Computed values

When Ni<sub>14</sub>MnCr (space group P4/mmm) is calculated with r2SCAN meta-GGA, the states at the Fermi level is 1.28 per eV per atom.